Computed values

| Compound | Space group | System | Functional | Result |
|---|---|---|---|---|
| tetragonal AgCuSc | I4mm | - | r2SCAN meta-GGA | energy above hull 30 meV/atom; cohesive energy 3.84 eV/atom; states at Fermi level 0.37 per eV per atom; unenhanced Sommerfeld coefficient 2.61 mJ/(mol K²); density 7.16 g/cm³ |
| monoclinic WMnSr2O6 | P21/c | element: O | harmonic phonons in HSE06 (as a correction to r2SCAN's, with PBEsol+U's Born charges) | ratio of the lowest phonon gap's upper edge to its lower (1 if there is no gap) by HSE06 1.11; zero-point energy by HSE06 57.5 meV per atom; vibrational entropy at 298 K by HSE06 237 J/(mol K); harmonic heat capacity at 298 K by HSE06 201 J/(mol K); mean frequency of O's phonons by HSE06 409 cm⁻¹; mean force constant of O by HSE06 195 N/m |
| tetragonal SnPd5P | P4/mmm | - | PBEsol+DMFT | electronic heat capacity coefficient γ 7.637 mJ/(mol K²) |
| Cu5Sn4 with 2 of 12 Sn atoms replaced by Bi | - | - | r2SCAN meta-GGA | volume change on forming from the elements -7.19 %; heat of formation 0.0039 eV/atom; energy above competing phases 0.0423 eV/atom |
| Sr8CuGa2 | C2/m | - | r2SCAN meta-GGA | energy above hull 63 meV/atom; cohesive energy 2.31 eV/atom; states at Fermi level 0.57 per eV per atom; unenhanced Sommerfeld coefficient 14.9 mJ/(mol K²); density 3.58 g/cm³ |
| monoclinic V2S3Se | Pm | - | PBEsol+DMFT | electronic heat capacity coefficient γ 27.234 mJ/(mol K²) |
| tetragonal Ag2Mg9Ba | I41/amd | - | r2SCAN meta-GGA | energy above hull 0.0 meV/atom; cohesive energy 2.07 eV/atom; states at Fermi level 0.48 per eV per atom; unenhanced Sommerfeld coefficient 13.6 mJ/(mol K²); density 3.30 g/cm³ |
| Cu3Sn with 2 of 10 Sn atoms replaced by In | - | - | r2SCAN meta-GGA | volume change on forming from the elements -9.23 %; heat of formation -0.00516 eV/atom; energy above competing phases 0.022 eV/atom |